Simulation summary

When As at the Si position in orthorhombic barium orthosilicate is calculated with r²SCAN with HSE06 band edges, the ZPL (h⁺ capture at q = -1) is 3.73 eV, the relaxation energy for hole capture in charge state -1 is 1.47 eV, the mean phonon energy of the q → q + 1 hole-capture transition with q = -1 is 47 meV, the lower limit of the Huang-Rhys parameter for hole capture at q = -1 is 31.3, the classical barrier ΔEb for non-radiative hole capture in the -1 charge state is 0.87 eV and the photoluminescence peak energy for radiative recombination of a valence-band hole with the defect in charge state -1 is 2.26 eV. When Pb at the Bi position in BiIn2GaS6 (P21/m, #11) is calculated with r²SCAN+rVV10 with HSE06 band edges (remark: further charges may be stable), the trap level Et − Ev (3+/+) is 0.50 eV, the trap depth Ec − Et (3+/+) is 2.22 eV, the trap level Et − Ev (+/-) is 0.53 eV and the trap depth Ec − Et (+/-) is 2.19 eV. We ran HSE06 on S at the O position in melt-quenched amorphous In–O (40 at.% In and 60 at.% O) (mean of the individual site values) (remark: this method missed its lab check; a learned potential made the glass; only 2 of 6 sites gave a value) and found that its vertical trap level above the valence band edge for q = 0 → +1 is 0.06 eV and its unrelaxed charge transition level, energy below E_CBM, 0 → +1 in the 0 geometry is 2.09 eV. We ran r2SCAN on germanium diphosphide (GeP2) (Pa-3, #205) and found that its plasma energy is 4.75 eV, its Fermi velocity vF (rms) is 8.42 ×10⁵ m/s and its bulk resistivity × electron mean free path is 18.9 ×10⁻¹⁶ Ω m². We ran r2SCAN on CaGeSeO6 (P-31c) and found that its Ca RMS displacement per axis at 0 K is 0.048 Å, its Ge RMS displacement per axis at 0 K is 0.034 Å, its Se RMS displacement per axis at 0 K is 0.031 Å and its O RMS displacement per axis at 0 K is 0.052 Å. We ran r²SCAN shifted to the HSE06 gap on Sr2NbN3 (C2/c, #15) and found that its E_onset (direct absorption, α = 1/μm) is 3.42 eV, its computed absorption onset energy minus bandgap is 0.06 eV, its E_onset (direct absorption, α = 10/μm) is 3.56 eV, its linear absorption coefficient (direct transitions, 589 nm) is 0.00 per μm and its ideal PCE at 0.5 μm absorber thickness (direct transitions only) is 1.6 %. When Al5Sb3As2 (C2) is calculated with LDA, the mh* (harmonic average over directions) is 0.204 mₑ. When Na2Ba6Pd (Fm-3m) (start: r²SCAN) is calculated with G₀W₀@r²SCAN, the G0W0 electron lifetime at 2 eV is 2.2 fs, the mean free path for inelastic scattering of 2 eV electrons at the G0W0 level is 0.5 nm and the mean free path for inelastic scattering of 5 eV electrons at the G0W0 level is 0.2 nm. We ran r2SCAN on Ba2Sb2Te5 (Pbam, #55) and found that its computed lowest direct bandgap is 0.82 eV. We ran r2SCAN on the 99Ru Mössbauer spectrum of TaNiRuZn (F-43m, #216) and found that its isomer shift (IS) at the Ru site relative to Ru metal is -0.06 mm/s and its e²qQ for Ru is 0.00 mm/s. When Zr at the Ti position (site 2 of 4) in Ti7C3N4 (R-3m, #166) (14.3% Zr substitution) is calculated with HSE03, the density of electronic states g(E) within roughly 0.4 eV on either side of the Fermi level is 0.260 states/eV per atom. When CdGaSbTe (R3m) is calculated with optB88-vdW, the cell volume per atom is 33 A^3/atom. When C22H12N2O2S (P-1, #2) (at a pressure of 1 GPa) is calculated with r²SCAN+D3(BJ) (remark: doubtful), the CBM effective mass is 4.07 mₑ. When K3Cu2PuCl9 (C2/m, #12) is calculated with r²SCAN+U+rVV10, the nearest-neighbour Cu–Cl distance is 2.36 Å, the nearest-neighbour Pu–Cl distance is 2.62 Å and the nearest-neighbour K–Cl distance is 3.14 Å. When Sr7Re4O19 (C2/m, #12) is calculated with r2SCAN, the effective mass of holes in the b direction is 1.8 mₑ, the valence-band hole effective mass at an angle of 16° to a is 5.8 mₑ and the hole effective mass at 16° from the normal to the ab plane is 9.0 mₑ. We ran r2SCAN on TiNbAu (P4/nmm, #129) (at a pressure of 4 GPa) and found that its lowest zone-center optical phonon frequency (negative if imaginary) is 85.50 cm⁻¹. When Mn2CoRu5 (Pmm2, #25) is calculated with r2SCAN, the cell volume per atom is 13 A^3/atom. We ran r2SCAN on a chemically disordered alloy of YGdO3 (Ia-3, #206) and found that its site-averaged size of the atomic-sphere spin moment on gadolinium is 6.85 μB. When ScHfN2 (R-3m) is calculated with r2SCAN, the density of states at the Fermi level with spin-orbit coupling is 0.22 per eV per atom and the cohesive energy including spin-orbit coupling is 7.01 eV/atom. We ran HSE06 on Mg2Pb2SnS5 (R3m) and found that its computed direct gap Eg,dir is 1.227 eV. We ran r2SCAN on LaYRh2In4 (Amm2, #38) and found that its ε2^inter(0.5 eV) is 68, its ε2^inter(0.75 eV) is 42, its ε2^inter(1 eV) is 21, its ε2^inter(1.25 eV) is 19, its ε2^inter(1.5 eV) is 18 and its ε2^inter(2 eV) is 18. When Sr6Ga2RuO12 (C2/m) is calculated with r2SCAN, the computed VBM–CBM gap is 0.2 eV. We ran r2SCAN on Mg2SiO4 (P-3m1) (+2.4% uniaxial strain along [1-100]) and found that its static dielectric constant is 8. Experiment gives unstrained Mg2SiO4 (forsterite, Pnma) a static permittivity of 6.2 (298 K). When electron carriers in 2H-tin disulfide (P-3m1, #164) is calculated with r²SCAN + spin-orbit coupling, the peak thermoelectric power factor per relaxation time at 300 K is 21 ×10¹⁰ W/(m K² s), the peak thermoelectric power factor per relaxation time at 600 K is 52 ×10¹⁰ W/(m K² s) and the peak thermoelectric power factor per relaxation time at 900 K is 82 ×10¹⁰ W/(m K² s).